First-principles data

Formula & Symmetry & lab value & Theory & Result \\
\hline
CaTa2O6 & Pnma & - & Boltzmann equation in r²SCAN & Wigner coherence term as a fraction of the total lattice thermal conductivity at 300 K (r2SCAN, Boltzmann transport) 8.68 %; ratio of maximum to minimum directional lattice thermal conductivity at 300 K from the Boltzmann transport equation with the r2SCAN functional 2.66; lowest directional κ_L at 300 K (r2SCAN, phonon BTE) 3.69 W/mK; average frequency-normalised phonon linewidth at 300 K (Boltzmann transport, r2SCAN) 2.01 %; r²SCAN-calculated mean κ_ph at 300 K 5.92 W/mK \\
trigonal ordered AgIn₀.₅Ga₀.₅O₂ & #164 & - & Boltzmann equation in r²SCAN & Wigner coherence term as a fraction of the total lattice thermal conductivity at 300 K (r2SCAN, Boltzmann transport) 2.20 %; ratio of maximum to minimum directional lattice thermal conductivity at 300 K from the Boltzmann transport equation with the r2SCAN functional 1.56; lowest directional κ_L at 300 K (r2SCAN, phonon BTE) 11.43 W/mK; average frequency-normalised phonon linewidth at 300 K (Boltzmann transport, r2SCAN) 2.30 %; mean κ_lat at T = 300 K obtained by solving the phonon Boltzmann equation with r2SCAN force constants 13.56 W/mK; r2SCAN orientationally averaged lattice thermal conductivity κ_lat for 50 nm grains at 300 K 6.8 W/mK \\
rock-salt CaO & Fm-3m & thermal conductivity 14 W/(m K) (ceramic, pore-free) & Boltzmann equation in r²SCAN & Wigner coherence term as a fraction of the total lattice thermal conductivity at 300 K (r2SCAN, Boltzmann transport) 1.00 %; ratio of maximum to minimum directional lattice thermal conductivity at 300 K from the Boltzmann transport equation with the r2SCAN functional 1.00; lowest directional κ_L at 300 K (r2SCAN, phonon BTE) 28.29 W/mK; average frequency-normalised phonon linewidth at 300 K (Boltzmann transport, r2SCAN) 1.50 %; r²SCAN-calculated mean κ_ph at 300 K 28.29 W/mK \\
Zr3GeO8 & I-42m & - & Boltzmann equation in r²SCAN & Wigner coherence term as a fraction of the total lattice thermal conductivity at 300 K (r2SCAN, Boltzmann transport) 11.24 %; ratio of maximum to minimum directional lattice thermal conductivity at 300 K from the Boltzmann transport equation with the r2SCAN functional 1.26; lowest directional κ_L at 300 K (r2SCAN, phonon BTE) 3.77 W/mK; average frequency-normalised phonon linewidth at 300 K (Boltzmann transport, r2SCAN) 2.33 %; mean κ_lat at T = 300 K obtained by solving the phonon Boltzmann equation with r2SCAN force constants 4.43 W/mK; r2SCAN orientationally averaged lattice thermal conductivity κ_lat for 20 nm grains at 300 K 2.83 W/mK \\
In2GeS & I-42d & - & Boltzmann equation in r²SCAN+rVV10 & Wigner coherence term as a fraction of the total lattice thermal conductivity at 300 K (r2SCAN, Boltzmann transport) 1.49 %; ratio of maximum to minimum directional lattice thermal conductivity at 300 K from the Boltzmann transport equation with the r2SCAN functional 1.08; lowest directional κ_L at 300 K (r2SCAN, phonon BTE) 7.99 W/mK; average frequency-normalised phonon linewidth at 300 K (Boltzmann transport, r2SCAN) 0.88 %; mean κ_lat at T = 300 K obtained by solving the phonon Boltzmann equation with r2SCAN force constants 8.41 W/mK \\
rhombohedral ThNF & #166 & - & Boltzmann equation in r²SCAN & Wigner coherence term as a fraction of the total lattice thermal conductivity at 300 K (r2SCAN, Boltzmann transport) 1.85 %; ratio of maximum to minimum directional lattice thermal conductivity at 300 K from the Boltzmann transport equation with the r2SCAN functional 2.20; lowest directional κ_L at 300 K (r2SCAN, phonon BTE) 4.70 W/mK; average frequency-normalised phonon linewidth at 300 K (Boltzmann transport, r2SCAN) 1.63 %; r²SCAN-calculated mean κ_ph at 300 K 8.47 W/mK \\
tetragonal ordered Hg₀.₅Cd₀.₅Te & #115 & - & Boltzmann equation in r²SCAN+rVV10 & Wigner coherence term as a fraction of the total lattice thermal conductivity at 300 K (r2SCAN, Boltzmann transport) 8.00 %; ratio of maximum to minimum directional lattice thermal conductivity at 300 K from the Boltzmann transport equation with the r2SCAN functional 1.17; lowest directional κ_L at 300 K (r2SCAN, phonon BTE) 0.79 W/mK; average frequency-normalised phonon linewidth at 300 K (Boltzmann transport, r2SCAN) 5.60 %; mean κ_lat at T = 300 K obtained by solving the phonon Boltzmann equation with r2SCAN force constants 0.88 W/mK \\